DFT results

Calculations on ZnGa2GeN4 (Pmn21) with r2SCAN yield a cell volume V (Z = 2) of 181.8 Å³.
Calculations on silicon (#12) with GFN1-xTB (tight binding) yield a unit cell volume of 365.6 Å³, a number of atoms in the cell of 16 and a volume per atom of 22.85 Å³.
With PBE+U, we obtain for Mn2FeTa2O8 (#15) a unit cell volume of 631.3 Å³ and a number of formula units Z of 4.
With PET-OMAD-S (machine-learned potential), we obtain for LaGa (#63) a unit-cell volume of 387.3 Å³, a number of formula units Z of 8 and a volume per atom of 24.21 Å³.